{"formula": "La₂TiH₂O₄", "sg": "Fmm2", "xc": "r2SCANh", "computed least direct gap [eV]": 2.95, "density [g/cm³]": 5.77}